First-principles data

Q: What does r2SCAN with HSE06 band edges give for Ba_Mg in Ba2MgC6O6N6 in R-3, rhombohedral?
A: The ZPL (e⁻ capture at q = +1) is 4.98 eV, the relaxation energy for electron capture in charge state +1 is 1.16 eV, the mean phonon energy of the q → q − 1 electron-capture transition with q = +1 is 110 meV, the classical barrier height Eb for radiationless electron capture at defect charge +1 is 3.17 eV, the Eem (radiative e⁻ capture, initial charge +1) is 3.83 eV and the photoluminescence linewidth at 300 K for recombination of a conduction-band electron with the defect in charge state +1 is 0.85 eV.

Task: estimate the r2SCAN with HSE06 band edges result for v_S in wurtz-stannite Ag2CdSiS4 (Wyckoff site 2a, x = 0, y = 0.39, z = 0.87).
Answer: zero-phonon transition energy for hole capture by the q = -1 defect 1.82 eV, reorganisation energy λ for hole capture by a centre of charge -1 0.32 eV, mean energy of the phonons coupled to hole capture by a centre of charge -1 28 meV, ΔEb (classical, nonradiative hole capture, q = -1) 1.77 eV, peak photon energy emitted if hole capture by the -1 charge state is radiative 1.50 eV and PL FWHM (300 K, hole capture, initial charge -1) 0.32 eV